DFT results

[r²SCAN] FeTh2Se5 in C2/c: isochoric heat capacity (50 K) = 84.0 J/(mol K), isochoric heat capacity (100 K) = 152.0 J/(mol K), isochoric heat capacity (200 K) = 185.6 J/(mol K), isochoric heat capacity (298 K) = 192.8 J/(mol K), isochoric heat capacity (600 K) = 197.6 J/(mol K), isochoric heat capacity (1000 K) = 199.2 J/(mol K)
[r2SCAN+U] Sr2CoNbO6 in Fm-3m: isochoric heat capacity (50 K) = 30 J/(mol K), isochoric heat capacity (100 K) = 83 J/(mol K), isochoric heat capacity (200 K) = 156 J/(mol K), isochoric heat capacity (298 K) = 193 J/(mol K), isochoric heat capacity (600 K) = 232 J/(mol K), isochoric heat capacity (1000 K) = 243 J/(mol K)
[r2SCAN+rVV10] rhombohedral InS in R3m, rhombohedral: isochoric heat capacity (50 K) = 16.2 J/(mol K), isochoric heat capacity (100 K) = 29.2 J/(mol K), isochoric heat capacity (200 K) = 42.0 J/(mol K), isochoric heat capacity (298 K) = 46.0 J/(mol K), isochoric heat capacity (600 K) = 48.8 J/(mol K), isochoric heat capacity (1000 K) = 49.6 J/(mol K) [experimental value: InS (Pnnm): heat capacity 49.5 J/(mol K)]
[r²SCAN] rhombohedral RbYO₂ in R-3m, rhombohedral: isochoric heat capacity (50 K) = 20.4 J/(mol K), isochoric heat capacity (100 K) = 45.6 J/(mol K), isochoric heat capacity (200 K) = 75.2 J/(mol K), isochoric heat capacity (298 K) = 86.8 J/(mol K), isochoric heat capacity (600 K) = 96.0 J/(mol K), isochoric heat capacity (1000 K) = 98.4 J/(mol K)
[r²SCAN] cubic Ba₂MgSeO₆ in Fm-3m, cubic: isochoric heat capacity (50 K) = 28 J/(mol K), isochoric heat capacity (100 K) = 83 J/(mol K), isochoric heat capacity (200 K) = 160 J/(mol K), isochoric heat capacity (298 K) = 199 J/(mol K), isochoric heat capacity (600 K) = 234 J/(mol K), isochoric heat capacity (1000 K) = 244 J/(mol K)
[r²SCAN] tetragonal HfCuGe₂ in P4/nmm, tetragonal: isochoric heat capacity (50 K) = 29.2 J/(mol K), isochoric heat capacity (100 K) = 66.4 J/(mol K), isochoric heat capacity (200 K) = 89.2 J/(mol K), isochoric heat capacity (298 K) = 94.8 J/(mol K), isochoric heat capacity (600 K) = 98.4 J/(mol K), isochoric heat capacity (1000 K) = 99.2 J/(mol K)
[r²SCAN] Cd2PCl2 in P21/c: isochoric heat capacity (50 K) = 51.5 J/(mol K), isochoric heat capacity (100 K) = 84.0 J/(mol K), isochoric heat capacity (200 K) = 108.5 J/(mol K), isochoric heat capacity (298 K) = 116.5 J/(mol K), isochoric heat capacity (600 K) = 122.5 J/(mol K), isochoric heat capacity (1000 K) = 124.0 J/(mol K)
[r2SCAN+U] tetragonal GeVO₄ in I4₁md, tetragonal: isochoric heat capacity (50 K) = 6.0 J/(mol K), isochoric heat capacity (100 K) = 29.4 J/(mol K), isochoric heat capacity (200 K) = 76.8 J/(mol K), isochoric heat capacity (298 K) = 105.0 J/(mol K), isochoric heat capacity (600 K) = 135.6 J/(mol K), isochoric heat capacity (1000 K) = 144.0 J/(mol K)
[r2SCAN+rVV10] monoclinic AgAuS₂ in C2/m, monoclinic: isochoric heat capacity (50 K) = 36.8 J/(mol K), isochoric heat capacity (100 K) = 60.0 J/(mol K), isochoric heat capacity (200 K) = 84.0 J/(mol K), isochoric heat capacity (298 K) = 92.0 J/(mol K), isochoric heat capacity (600 K) = 97.6 J/(mol K), isochoric heat capacity (1000 K) = 99.2 J/(mol K)
[r2SCAN+rVV10] tetragonal K₂HgSnSe₄ in I-42m, tetragonal: isochoric heat capacity (50 K) = 96.8 J/(mol K), isochoric heat capacity (100 K) = 155.2 J/(mol K), isochoric heat capacity (200 K) = 185.6 J/(mol K), isochoric heat capacity (298 K) = 192.8 J/(mol K), isochoric heat capacity (600 K) = 197.6 J/(mol K), isochoric heat capacity (1000 K) = 199.2 J/(mol K)
[r2SCAN+rVV10] tetragonal RbCaAs in P4/nmm, tetragonal: isochoric heat capacity (50 K) = 35.4 J/(mol K), isochoric heat capacity (100 K) = 57.0 J/(mol K), isochoric heat capacity (200 K) = 69.3 J/(mol K), isochoric heat capacity (298 K) = 72.3 J/(mol K), isochoric heat capacity (600 K) = 74.1 J/(mol K), isochoric heat capacity (1000 K) = 74.7 J/(mol K)
[r²SCAN] antifluorite Mg₂C: isochoric heat capacity (50 K) = 4.8 J/(mol K), isochoric heat capacity (100 K) = 18.9 J/(mol K), isochoric heat capacity (200 K) = 45.9 J/(mol K), isochoric heat capacity (298 K) = 58.8 J/(mol K), isochoric heat capacity (600 K) = 70.2 J/(mol K), isochoric heat capacity (1000 K) = 73.2 J/(mol K)
[r²SCAN] hexagonal Pd₂Si in P-62m, hexagonal: isochoric heat capacity (50 K) = 21.9 J/(mol K), isochoric heat capacity (100 K) = 44.7 J/(mol K), isochoric heat capacity (200 K) = 63.3 J/(mol K), isochoric heat capacity (298 K) = 69.0 J/(mol K), isochoric heat capacity (600 K) = 73.2 J/(mol K), isochoric heat capacity (1000 K) = 74.4 J/(mol K)
[r2SCAN+rVV10] orthorhombic Ba₂SnSe₃F₂ in Pnma, orthorhombic: isochoric heat capacity (50 K) = 75.2 J/(mol K), isochoric heat capacity (100 K) = 138.4 J/(mol K), isochoric heat capacity (200 K) = 179.2 J/(mol K), isochoric heat capacity (298 K) = 189.6 J/(mol K), isochoric heat capacity (600 K) = 196.8 J/(mol K), isochoric heat capacity (1000 K) = 198.4 J/(mol K)
[r2SCAN+U] trigonal Ni₂PdF₆ in P-31m, trigonal: isochoric heat capacity (50 K) = 29.7 J/(mol K), isochoric heat capacity (100 K) = 86.4 J/(mol K), isochoric heat capacity (200 K) = 160.2 J/(mol K), isochoric heat capacity (298 K) = 189.9 J/(mol K), isochoric heat capacity (600 K) = 215.1 J/(mol K), isochoric heat capacity (1000 K) = 221.4 J/(mol K)
[r²SCAN] monoclinic Cs₃AlGe₂O₇ in C2/c, monoclinic: isochoric heat capacity (50 K) = 88 J/(mol K), isochoric heat capacity (100 K) = 147 J/(mol K), isochoric heat capacity (200 K) = 212 J/(mol K), isochoric heat capacity (298 K) = 251 J/(mol K), isochoric heat capacity (600 K) = 299 J/(mol K), isochoric heat capacity (1000 K) = 315 J/(mol K)